{"formula": "HfSiO4", "sg": "Cmmm", "xc": "MACE-MPA-0 (machine-learned potential)", "unit cell volume (Z = 2) [Å³]": 122.3, "volume per atom [Å³]": 10.19}
{"formula": "La3SbBiAs", "sg": "C2/c", "xc": "r²SCAN", "cell volume V [Å³]": 815.3, "number of atoms in the cell": 24}
{"formula": "PbZnSSe", "sg": "R3m", "xc": "PET-OMat-S (machine-learned potential)", "unit cell volume (hexagonal axes) [Å³]": 319.8, "number of formula units Z": 3, "volume per atom [Å³]": 26.65}
{"formula": "Ge3Si11", "sg": "R3m", "xc": "Tersoff (force field)", "volume of the unit cell (hexagonal axes, 42 atoms) [Å³]": 863.2}
{"formula": "ordered Si0.5Sn0.5", "sg": "P3m1", "xc": "GFN1-xTB (tight binding)", "volume of the conventional unit cell (6 atoms) [Å³]": 163.9}
{"formula": "VCdO3", "sg": "P-1", "xc": "LDA+U", "unit cell volume [Å³]": 130.2, "number of atoms in the cell": 10}
{"formula": "GaMn3C", "sg": "Pm-3m", "xc": "r²SCAN", "cell volume V (5 atoms) [Å³]": 63.20}
{"formula": "ZrP2Se6", "sg": "R3", "xc": "r2SCAN+rVV10", "volume of the unit cell (hexagonal axes, 27 atoms) [Å³]": 733.0}